compound	space group	system	functional	surface IP [eV]
(101̄) Sr₃AlN₃ surface	#14	top layer 2 Sr, then SrAl, from the bulk band edges	HSE06	2.1
(110) La₃InTe₆ surface	#36	top layer Te, then La, Te, Te, La, Te, In and LaTe, from the bulk band edges	HSE06	5.4